First-principles data

compound	symmetry	functional	result
C4H3Cl4O4Rb	P-1	r2SCAN+rVV10	energy cost of exfoliation per unit area (ΔE_exf) 10.9 meV Å⁻²; layer exfoliation energy (ΔE_exf) 15 meV atom⁻¹; ionisation energy of the monolayer 7.37 eV; χ (monolayer) 2.67 eV
Eu2TeI2	R-3m	r2SCAN+rVV10	energy cost of exfoliation per unit area (ΔE_exf) 11.4 meV Å⁻²; layer exfoliation energy (ΔE_exf) 42 meV atom⁻¹; ionisation energy of the monolayer 4.25 eV
nickel(II) telluride (NiTe)	R-3m	r2SCAN+rVV10	energy cost of exfoliation per unit area (ΔE_exf) 36.6 meV Å⁻²; layer exfoliation energy (ΔE_exf) 116 meV atom⁻¹; N(E_F) of the monolayer 0.70 per eV per atom; monolayer WF 4.76 eV; layer thickness z_max − z_min from atomic coordinates 3.73 Å
Sc2NCl2	P-3m1	vdW-DF3-opt2	energy cost of exfoliation per unit area (ΔE_exf) 17.04 meV Å⁻²
BaLaGa	P4/nmm	r2SCAN+rVV10	energy cost of exfoliation per unit area (ΔE_exf) 44.7 meV Å⁻²; layer exfoliation energy (ΔE_exf) 122 meV atom⁻¹; N(E_F) of the monolayer 0.81 per eV per atom; monolayer WF 2.73 eV; net magnetic moment of the monolayer 0.36 μB per formula unit
C10H8Br2CdN2	Pban	r2SCAN+rVV10	energy cost of exfoliation per unit area (ΔE_exf) 17.4 meV Å⁻²; layer exfoliation energy (ΔE_exf) 34 meV atom⁻¹; ionisation energy of the monolayer 5.48 eV; χ (monolayer) 3.58 eV
NbAsSe5	P2_1/m	r2SCAN+rVV10	energy cost of exfoliation per unit area (ΔE_exf) 25.6 meV Å⁻²; layer exfoliation energy (ΔE_exf) 71 meV atom⁻¹; N(E_F) of the monolayer 0.39 per eV per atom; monolayer WF 4.77 eV; layer thickness z_max − z_min from atomic coordinates 7.62 Å
Cr2PtO8	C2/m	r2SCAN+rVV10	energy cost of exfoliation per unit area (ΔE_exf) 20.1 meV Å⁻²; layer exfoliation energy (ΔE_exf) 42 meV atom⁻¹; ionisation energy of the monolayer 8.11 eV
CrLiP2S6	C2/c	r2SCAN+rVV10	energy cost of exfoliation per unit area (ΔE_exf) 14.8 meV Å⁻²; layer exfoliation energy (ΔE_exf) 52 meV atom⁻¹; ionisation energy of the monolayer 6.73 eV; χ (monolayer) 4.22 eV
Sc9K2Te10	P-3m1	r2SCAN+rVV10	energy cost of exfoliation per unit area (ΔE_exf) 33.5 meV Å⁻²; E_exf (no vdW term) 28.1 meV Å⁻²
MgCo2Mn4O12	C2	r2SCAN+U+rVV10	energy cost of exfoliation per unit area (ΔE_exf) 22.2 meV Å⁻²; layer exfoliation energy (ΔE_exf) 24 meV atom⁻¹; interlayer binding energy for an energetically more favourable stacking 23.8 meV Å⁻²; ionisation energy of the monolayer 8.73 eV